DFT results

- film of hexagonal InGaO3(0001) on tetragonal magnesium fluoride (101): r2SCAN+rVV10 with HSE06 band edges VBM of the film relative to the substrate 2.46 eV, CBM of the film relative to the substrate -3.87 eV
- F-43m AlP(110) on Pnma NdGaO3(001), fit 2: r2SCAN+rVV10 with HSE06 band edges (remark: 4f levels left out) VBM of the film relative to the substrate 3.12 eV, CBM of the film relative to the substrate -0.294 eV
- film of tetragonal Ba4As2O(001) on silicon carbide (110) (F-43m): r2SCAN+rVV10 with HSE06 band edges VBM of the film relative to the substrate 0.91 eV, CBM of the film relative to the substrate -0.18 eV
- film of defect chalcopyrite zinc indium selenide (100) on cubic indium phosphide (100): r2SCAN+rVV10 with HSE06 band edges VBM of the film relative to the substrate -0.281 eV, CBM of the film relative to the substrate 0.153 eV
- film of orthorhombic tantalum(V) nitride (110) on pyroxene-type BiGaO3(001): r2SCAN+rVV10 with HSE06 band edges VBM of the film relative to the substrate 0.69 eV, CBM of the film relative to the substrate -0.02 eV
- film of tetragonal copper gallium telluride (110) on tetragonal zinc tin arsenide (110): r2SCAN+rVV10 (remark: not checked against measurements) VBM of the film relative to the substrate 0.30 eV, CBM of the film relative to the substrate 0.63 eV
- P63/mmc GaS(0001) on F-43m InSb(111)A: r2SCAN+rVV10 with HSE06 band edges VBM of the film relative to the substrate -1.89 eV, CBM of the film relative to the substrate 0.30 eV
- film of hexagonal boron nitride (0001) on tetragonal InGaSb2(100) [zincblende (110)]: r2SCAN+rVV10 with HSE06 band edges VBM of the film relative to the substrate -2.68 eV, CBM of the film relative to the substrate 2.72 eV
- film of cubic barium sulfide (100) on antiperovskite K3OI(100): r2SCAN+rVV10 with HSE06 band edges VBM of the film relative to the substrate -0.25 eV, CBM of the film relative to the substrate 0.46 eV
- Fm-3m Mg2Si(110) on F-43m GaN(110): r2SCAN+rVV10 with HSE06 band edges VBM of the film relative to the substrate 2.26 eV, CBM of the film relative to the substrate -0.21 eV
- film of orthorhombic zinc orthostannate (001) [spinel (100)] on cubic silicon(100): r2SCAN+rVV10 with HSE06 band edges VBM of the film relative to the substrate -2.74 eV, CBM of the film relative to the substrate -1.04 eV
- film of c-BN(111)B on rhombohedral potassium lanthanum sulfide (0001): r2SCAN+rVV10 with HSE06 band edges VBM of the film relative to the substrate 1.22 eV, CBM of the film relative to the substrate 3.57 eV
- film of chalcopyrite silver gallium telluride (101) on monoclinic vanadium pentoxide (001): r2SCAN+rVV10 with HSE06 band edges VBM of the film relative to the substrate 2.55 eV, CBM of the film relative to the substrate 0.77 eV
- film of orthorhombic AlInN2(010) [wurtzite (10-10)] on rock-salt cadmium oxide (100): r2SCAN+rVV10 with HSE06 band edges VBM of the film relative to the substrate 0.635 eV, CBM of the film relative to the substrate 2.27 eV
- film of rhombohedral KPrS2(10-14) on monoclinic tantalum pentoxide (100): r2SCAN+rVV10 with HSE06 band edges (remark: 4f levels left out) VBM of the film relative to the substrate 2.32 eV, CBM of the film relative to the substrate 0.71 eV
- film of hexagonal magnesium telluride (10-10) on hexagonal cadmium sulfide (11-20): r2SCAN+rVV10 with HSE06 band edges VBM of the film relative to the substrate 0.579 eV, CBM of the film relative to the substrate 1.50 eV
- film of rhombohedral Ba3As2O8(0001) on cubic MgRh2O4(111): r2SCAN+rVV10 with HSE06 band edges VBM of the film relative to the substrate -2.29 eV, CBM of the film relative to the substrate 0.86 eV
- film of tetragonal Zr3GeO8(101) on orthorhombic dicalcium silicate (010): r2SCAN+rVV10 with HSE06 band edges VBM of the film relative to the substrate 0.0620 eV, CBM of the film relative to the substrate -0.153 eV
- film of antifluorite magnesium silicide (111) on cubic germanium(110), coincidence cell 2: r2SCAN+rVV10 with HSE06 band edges VBM of the film relative to the substrate -0.740 eV, CBM of the film relative to the substrate -0.874 eV
- film of monoclinic tantalum pentoxide (111) on tetragonal AgYTe2(100): r2SCAN+rVV10 with HSE06 band edges VBM of the film relative to the substrate -3.75 eV, CBM of the film relative to the substrate -0.50 eV
- I-42d MgSiAs2(001) on F-43m CuBr(100), fit 2: r2SCAN+rVV10 with dielectric-dependent hybrid r2SCAN band edges (remark: not checked against measurements) VBM of the film relative to the substrate -0.12 eV, CBM of the film relative to the substrate -0.82 eV
- film of rhombohedral CuRhO2(01-12) on zircon-type hafnium silicate (110): r2SCAN+rVV10 with HSE06 band edges VBM of the film relative to the substrate 2.99 eV, CBM of the film relative to the substrate -2.01 eV
- film of cubic copper(I) chloride (110) on tetragonal copper aluminum disulfide (110): HSE06 hybrid DFT (remark: this method missed its lab check) VBM of the film relative to the substrate 0.04 eV, CBM of the film relative to the substrate -0.73 eV
- film of tetragonal Ba2OTe(001) on rhombohedral germanium telluride (11-20): r2SCAN+rVV10 with HSE06 band edges VBM of the film relative to the substrate -0.75 eV, CBM of the film relative to the substrate 0.96 eV
- I-42d CuGaS2(110) on P-4m2 Si3Ge(112) [diamond structure (110)]: r2SCAN+rVV10 (remark: not checked against measurements) VBM of the film relative to the substrate -0.46 eV
- film of monoclinic yttrium tantalate (11-1) on cubic SiC2N4(100): r2SCAN+rVV10 with HSE06 band edges VBM of the film relative to the substrate -1.10 eV, CBM of the film relative to the substrate -1.03 eV
- film of tetragonal AlInP2(112) [zincblende (110)] on cubic aluminum arsenide (110): HSE06 hybrid DFT (remark: not checked against measurements) VBM of the film relative to the substrate -0.09 eV, CBM of the film relative to the substrate 0.11 eV
- film of tetragonal zirconia(101) on trigonal Mg3Nb6O11(10-10): r2SCAN+rVV10 with HSE06 band edges VBM of the film relative to the substrate -3.81 eV, CBM of the film relative to the substrate 0.703 eV
- film of rhombohedral cadmium cyanamide (01-12) on orthorhombic ruthenium diphosphide (010): r2SCAN+rVV10 with HSE06 band edges VBM of the film relative to the substrate -0.395 eV, CBM of the film relative to the substrate 2.16 eV
- film of orthorhombic AlInN2(010) [wurtzite (10-10)] on rhombohedral gallium oxide (01-12): r2SCAN+rVV10 with HSE06 band edges VBM of the film relative to the substrate 1.74 eV, CBM of the film relative to the substrate -0.38 eV
- film of hexagonal tungsten diselenide (0001) on orthorhombic palladium tetrafluoride (100), coincidence cell 2: r2SCAN+rVV10 with HSE06 band edges VBM of the film relative to the substrate 2.24 eV, CBM of the film relative to the substrate 0.701 eV
- film of silica(110) (I-42d) on monoclinic scandium tantalate (010): r2SCAN+rVV10 with HSE06 band edges VBM of the film relative to the substrate -0.72 eV, CBM of the film relative to the substrate 1.31 eV